First-principles data

LAK predicts that MoCo3Pt4 [I4/mmm] has a near-Fermi-level density of states (DOS, window half-width ≈ 0.2 eV) of 0.556 states/eV per atom, a DOS spin polarization near E_F of -15.65 % and a largest atomic spin magnetic moment of 2.314 μ_B.
r2SCAN gives barium palladium oxide (Ba4PdO6) [R-3c] (at 600 kelvin) a 50% quantile of the κ_L-weighted phonon frequency distribution of 47 cm^-1 and a 90% quantile of the κ_L-weighted phonon frequency distribution of 183 cm^-1.
HSE06 predicts that Sc2Pd2Pb intermetallic [P4/mbm] ((110) plane strained biaxially by -3%) (remark: doubtful) has a near-Fermi-level density of states (DOS, window half-width ≈ 0.2 eV) of 0.307 states/eV per atom.
r²SCAN+rVV10 predicts that Li3Sb(110) (Fm-3m) on top of GaAs(110) (F-43m) has a W_sep of 0.819 J m-2, a minimum distance across the interface d_min of 2.57 Å and an interface dipole barrier of -0.680 eV.
r²SCAN with HSE06 band edges predicts that Ni on Al's site in AgHg2AlS4 [I-42m] (in the growth that favours it most) (remark: further charges may be stable) has an E_f(q = +3, E_F = E_VBM) of 0.59 eV, an E_f(q = +2, E_F = E_VBM) of 0.99 eV, an E_f(q = +1, E_F = E_VBM) of 0.80 eV, an E_f(q = 0, E_F = E_VBM) of 0.75 eV, an E_f(q = -1, E_F = E_VBM) of 1.76 eV and an E_f(q = -2, E_F = E_VBM) of 3.92 eV.
r2SCAN gives ScCu8 intermetallic [I4/mmm] a number of 3d electrons per scandium atom in filled states of 2.0, a DOS-weighted average of E − E_F over occupied Sc 3d states of -2.90 eV, a number of 3d electrons per copper atom in filled states of 9.8 and a DOS-weighted average of E − E_F over occupied Cu 3d states of -3.26 eV.
r2SCAN predicts that Sc2AlGa [P4/mmm] has a formation energy of -0.56 eV per atom.
r2SCAN predicts that Zr6BBi2 [P-62m] has an incompressibility of 114 GPa.
G0W0 from r²SCAN predicts that strontium tungsten oxide (Sr3WO6) [P21/c] has a computed G₀W₀ gap of 5.14 eV.
HSE06 predicts that the (100) surface of TaPd2 [Immm] (7.1 Å film) has a near-Fermi-level density of states (DOS, window half-width ≈ 0.2 eV) of 0.559 states/eV per atom.
HSE06 gives CaCoAuSiGe [Imm2] (1 + 1 superlattice) a near-Fermi-level density of states (DOS, window half-width ≈ 0.4 eV) of 0.279 states/eV per atom, a DOS spin polarization near E_F of -6.40 % and a largest atomic spin magnetic moment of 1.970 μ_B.
r²SCAN+rVV10 with HSE06 band edges predicts that the RhTe(10-10) (P63/mmc)/TiPtGe(110) (F-43m) interface (remark: this method failed a lab check: a barrier's change between two metals on one substrate) has an n-type Schottky barrier height of 1.26 eV and a p-type Schottky barrier height of 0.244 eV.